Calculated properties

Zr3PdPt2ZnIn2 (Amm2) by r2SCAN meta-GGA => conventional cell volume (18 atoms) 337.5 Å³
GeLu2TiO6 (R3) by optB88-vdW => conventional cell volume (hexagonal axes, Z = 3) 398.8 Å³
Au₄CuIn (C2/m) by DFT (PBEsol) => conventional cell volume (Z = 2) 201.1 Å³
BaAuAgSnGe (C2) by DFT (PBEsol) => conventional cell volume 239.5 Å³, number of atoms in the cell 10, volume per atom 23.95 Å³
MgTe (F-43m) by PET-MAD-S 1.6 (machine-learned potential) => conventional cell volume 269.7 Å³, number of formula units Z 4
Sc3In2N5 (C2/m) by r2SCAN meta-GGA => conventional cell volume 237.6 Å³, number of formula units Z 2
Pb₂AlSbO₆ (P4/mmm) by MACE-MPA-0 (machine-learned potential) => conventional cell volume 127.0 Å³, number of formula units Z 1
TiNbSi (P3m1) by vdW-DF-cx => conventional cell volume (3 atoms) 50.87 Å³, volume per atom 16.96 Å³
C₈H₆BrIN₂O₃ (P-1) by r²SCAN+rVV10 => conventional cell volume 514.1 Å³, number of atoms in the cell 42
HfAl (Imma) by MACE-MPA-0 (machine-learned potential) => conventional cell volume 150.9 Å³, number of formula units Z 4
Ta3B2S2 (P-6m2) by r2SCAN meta-GGA => conventional cell volume (Z = 1) 89.60 Å³
MnNiS₂ (P-4m2) by r²SCAN+rVV10 => conventional cell volume (4 atoms) 64.06 Å³, volume per atom 16.01 Å³